Simulation summary

| Compound | Space group | Case | Method | Result |
|---|---|---|---|---|
| BaAg2Sn2 | I4/mmm | (101) surface, ending in half a plane of Ba over Ag | r²SCAN | WF 2.67 eV |
| VSn2Ba3O9 | C2/m | - | r²SCAN+U | B/G 1.55; longitudinal sound velocity v_L 6.57 km s⁻¹; shear-wave speed c_s 3.87 km s⁻¹; mean sound velocity v_m 4.29 km s⁻¹; Debye temperature θ_D 536 K; minimum lattice thermal conductivity 1.4 W/mK |
| Au5PtCr2 | I4/mmm | - | OFR2 | density of states within about 0.2 eV of the Fermi energy 0.497 states/eV per atom; spin polarization P close to the Fermi level 61.00 %; largest on-site spin moment 3.780 Bohr magnetons |
| Sn2AuSb3 | Cc | - | PET-OMat-S (machine-learned potential) | G_Hill 12.84 GPa; Young's modulus (Voigt–Reuss–Hill average) 34.79 GPa; Poisson's ratio (Voigt–Reuss–Hill average) 0.355; polycrystalline longitudinal elastic wave velocity v_l 3.016 km s⁻¹; polycrystalline transverse sound velocity 1.429 km s⁻¹; Θ_D (elastic) 146.1 K |
| Ba3Bi2Te2S4 | R-3m | electrons | HSE06+SOC | thermoelectric power (TEP) at room temperature with doping of 1e+18 per cubic centimetre -298 μV K⁻¹; thermoelectric power (TEP) at room temperature with doping of 1e+19 per cubic centimetre -110 μV K⁻¹; thermoelectric power (TEP) at room temperature with doping of 1e+20 per cubic centimetre -25 μV K⁻¹ |
| Ru2V3 | P4/mmm | - | DFT-LDA | density of states within about 0.2 eV of the Fermi energy 1.125 states/eV per atom |
| Co3Fe | P4/mmm | - | GGA-PBEsol | λ_ep (minority spin) 0.76; minority-spin transport electron-phonon coupling constant 0.92 |
| B2 GaRu | Pm-3m | - | r²SCAN | average formation energy E_f for a vacancy set 0.91 eV |